DFT results

Within r2SCAN with HSE06's shift, amorphous Si30.7Zr2.7O66.7 (remark: a learned potential made the glass) is found to have a calculated Tauc bandgap E_g of 6.617 eV and a refractive index at 633 nm of 1.518.

amorphous GeAsSe (atomic ratio Ge:As:Se = 20:44:36) was studied in r2SCAN with HSE06's shift (remark: a learned potential made the glass; this method failed a lab check: Tauc gap, between like materials), where its calculated Tauc bandgap E_g equals 1.08 eV.

Within r2SCAN with HSE06's shift, amorphous Al29.4B5.9Si3.9O60.8 (remark: a learned potential made the glass) is found to have a calculated Tauc bandgap E_g of 5.883 eV and a refractive index at 633 nm of 1.630.

Within r2SCAN with HSE06's shift, amorphous Si–Al–O–N (39.1 at.% Si, 3.4 at.% Al, 5.7 at.% O and 51.7 at.% N) (remark: a learned potential made the glass) is found to have a calculated Tauc bandgap E_g of 4.693 eV and a refractive index at 633 nm of 2.007.